DFT results

According to r2SCAN, Bi2O7Si2 (C2/m, monoclinic) has an avg. Bader vol. (Bi) of 18.6 Å^3, an avg. Bader vol. (Si) of 2.8 Å^3 and an avg. Bader vol. (O) of 15.7 Å^3.

At the r2SCAN level, Zr2Rh (I4/mmm) shows an avg. Bader vol. (Zr) of 16.8 Å^3 and an avg. Bader vol. (Rh) of 23.1 Å^3.